SCAN run on vacancy-ordered double perovskite Cs2SnBr6 in Fm-3m finished: conventional cell volume = 1301 Å³, number of atoms in the cell = 36
r2SCAN+D3(BJ) run on SbSBr in P3m1 finished: unit cell volume (Z = 1) = 84.19 Å³
DFT (PBEsol) run on In₃BN₄ in P3m1 finished: unit-cell volume (8 atoms) = 104.7 Å³
DFT (r2SCAN) run on UPb₃Li₂S₆ in C2/m finished: volume of the unit cell (24 atoms) = 572.6 Å³